LaAgCdP₂ (P3m1); r2SCAN; unit cell volume 112.6 Å³; number of atoms in the cell 5
Ba₃SrCa₂Mg₂ (Immm); r2SCAN; unit cell volume 746.8 Å³; number of formula units Z 2
CuTaO3 (C2/m); r²SCAN+U; cell volume (40 atoms) 550.4 Å³
SnGe₇ (Pmm2); PBEsol+D3(BJ); cell volume 382.0 Å³; number of formula units Z 2; volume per atom 23.88 Å³
MoCoSi (Pnma); PBEsol; unit cell volume 147.2 Å³; number of formula units Z 4; volume per atom 12.27 Å³
KTlMgF₄ (I4mm); r2SCAN; unit cell volume 217.4 Å³; number of formula units Z 2
Ba₂Sc₈Ni₇Sb₈S₂ (P4̄m2); PBEsol; cell volume 555.1 Å³; number of formula units Z 1
PbHgSSe (P4/mmm); PBEsol; volume of the unit cell 96.95 Å³; number of atoms in the cell 4
Zr2TiMo4CrN3 (P4/mmm); r2SCAN; unit cell volume 144.3 Å³; number of formula units Z 1
cubic lead titanate; PBE; conventional cell volume (5 atoms) 62.76 Å³
Sc2HfInC (P4/mmm); HSE06; conventional cell volume (Z = 1) 92.17 Å³
HfSn₃O₈ (Immm); r2SCAN; volume of the unit cell (Z = 2) 293.7 Å³
Si₄CGe₃ (Amm2); PBEsol; unit cell volume 293.3 Å³; number of formula units Z 2
Sc₂MgZnGa₂ (P6̄m2); r2SCAN; cell volume 110.4 Å³; number of formula units Z 1
UHSBr (R3m); r²SCAN+rVV10; unit cell volume (hexagonal axes) 251.8 Å³; number of formula units Z 3
Ga4AsN3 (Cm); LDA; conventional cell volume (Z = 2) 218.4 Å³
MgNiO₂ (R3̄m); r²SCANh; unit cell volume (hexagonal axes) 109.3 Å³; number of atoms in the cell 12; volume per atom 9.110 Å³
W₂O₃S₃ (Cmm2); PBE+D3(BJ); volume of the conventional unit cell 359.2 Å³; number of atoms in the cell 16
Mg3ZnY2Si4 (Fmmm); r2SCAN; unit cell volume 776.5 Å³; number of atoms in the cell 40
TiZn₁₆Ge₇Si₈As₃₂ (P4̄); r²SCANh; cell volume 1405 Å³; number of formula units Z 1
PtNiCuAl₃ (P3m1); HSE06; volume of the conventional unit cell (Z = 1) 78.73 Å³; volume per atom 13.12 Å³
Sc3SbSe2 (P-3m1); r2SCAN; unit-cell volume (Z = 1) 131.8 Å³
Ag₂Mg₂CO (R3m); PBEsol; conventional cell volume (hexagonal axes) 267.3 Å³; number of atoms in the cell 18
MgMnPt4Au2N2 (I4/mmm); r2SCAN (remark: not the ground state); unit cell volume (Z = 2) 283.5 Å³